Q: What does DFT (r2SCAN) give for tetragonal Nb-Pd-Zn compound NbPd9Zn2 (P4/mmm, tetragonal)?
A: The resistivity times mean free path along worst axis is 22.0 ×10⁻¹⁶ Ω m².

Task: estimate the DFT (r2SCAN) result for tetragonal Hf-Ir-Pt-Zn compound HfIrPtZn (I-4m2, tetragonal).
Answer: resistivity times mean free path along worst axis 33.1 ×10⁻¹⁶ Ω m²

Q: What does DFT (r2SCAN) give for triclinic IrCaBO5 (P-1, triclinic)?
A: The resistivity times mean free path along worst axis is 277 ×10⁻¹⁶ Ω m².

Q: What does DFT (r2SCAN) give for trigonal platinum indium selenide (Pt2InSe3) (P-3m1, trigonal)?
A: The resistivity times mean free path along worst axis is 47.9 ×10⁻¹⁶ Ω m².

Task: estimate the DFT (r2SCAN) result for tetragonal Y-Ru-In compound Y5Ru2In (I4/mcm, tetragonal).
Answer: resistivity times mean free path along worst axis 29.3 ×10⁻¹⁶ Ω m² and spin polarisation of current 2 %

Q: What does r²SCAN+rVV10 give for ZrAt2Br (Cmcm)?
A: The resistivity times mean free path along worst axis is 295 ×10⁻¹⁶ Ω m².

Task: estimate the DFT (r2SCAN) result for monoclinic La-Ir-Ga compound La2IrGa2 (C2/m, monoclinic).
Answer: resistivity times mean free path along worst axis 37.3 ×10⁻¹⁶ Ω m²

Task: estimate the r²SCAN+rVV10 result for monoclinic Y6GeBi2Te3 (C2/m, monoclinic).
Answer: resistivity times mean free path along worst axis 29.3 ×10⁻¹⁶ Ω m²